DFT results

[TPSS] Ti₂NbGe₆ [C222]: unit cell volume = 286.9 Å³, number of atoms in the cell = 18
[r²SCAN] CaCdO₂ [R-3m]: conventional cell volume (hexagonal axes, Z = 3) = 159.8 Å³
[r²SCAN] Dy₈Ge₅C₂ [I-4]: cell volume V (30 atoms) = 655.2 Å³
[r2SCAN+rVV10] Ca4Pd3PtZn2 [C2]: cell volume (Z = 2) = 416.0 Å³
[EAM (force field)] Ni₄Al [I4/m]: volume of the conventional unit cell = 117.9 Å³, number of atoms in the cell = 10
[r²SCAN] SnTeO5 [Pnma]: cell volume (Z = 4) = 503.8 Å³
[PBEsol] LiZnSeCl [R3m]: conventional cell volume (hexagonal axes) = 263.4 Å³, number of atoms in the cell = 12
[LDA] InB₃P₂Sb₂ [C2]: volume of the unit cell (16 atoms) = 273.6 Å³
[r2SCAN+rVV10] LaGaTe₂ [Cmcm]: unit cell volume = 525.0 Å³, number of formula units Z = 4
[SevenNet-0 (machine-learned potential)] Rh₅Zn [P4/mmm]: unit cell volume (Z = 1) = 85.82 Å³
[PBEsol] BeCu₂BrCl₃ [Cm]: volume of the conventional unit cell = 283.9 Å³, number of formula units Z = 2
[r²SCAN] Pt₅Cd₃ [I4/mmm]: cell volume V (Z = 4) = 529.3 Å³
[PBE] CrGeO₄ [Cmmm]: volume of the unit cell = 117.3 Å³, number of atoms in the cell = 12
[r²SCAN] NiIr₅ [Pmmn]: cell volume V = 164.3 Å³, number of atoms in the cell = 12, volume per atom = 13.69 Å³
[r²SCAN] La2Rh4Sn3 [Cmce]: unit cell volume (36 atoms) = 742.7 Å³
[r²SCAN] MgSc₂S₄ [C2/m]: volume of the unit cell (Z = 4) = 539.8 Å³
[LDA] ordered In₀.₅Ga₀.₅Sb [F-43m]: unit cell volume = 1970 Å³, number of atoms in the cell = 64, volume per atom = 30.78 Å³
[LDA] SrCu₂ [P6/mmm]: unit cell volume = 61.04 Å³, number of formula units Z = 1
[r²SCAN] FeNbI4F2 [C2/m]: volume of the conventional unit cell = 478.2 Å³, number of atoms in the cell = 16
[r²SCAN] NiAl2 [P-62m]: unit cell volume (Z = 3) = 118.0 Å³
[rVV10] ordered WS₀.₇₅Se₁.₂₅ [P3m1]: unit-cell volume (12 atoms) = 243.5 Å³
[PBE] Sr2TiHfO6 [Amm2]: volume of the conventional unit cell = 267.9 Å³, number of formula units Z = 2, volume per atom = 13.39 Å³
[r²SCAN] HoPt₂In [P6₃/mmc]: volume of the conventional unit cell = 159.4 Å³, number of formula units Z = 2, volume per atom = 19.93 Å³
[r2SCAN+rVV10] LaSb₃Te₆ [P2₁/m]: cell volume = 687.4 Å³, number of formula units Z = 2, volume per atom = 34.37 Å³